DFT results

compound, symmetry, functional, remark, alloy formation enthalpy from the P4/mmm parent compounds Fe2NiZnN and Co2NiZnN [meV atom⁻¹]
orthorhombic FeCo3Ni2Zn2N2, Fmmm, DFT-PBEsol, doubtful: the cell and its end members may not have kept one structure, 7.389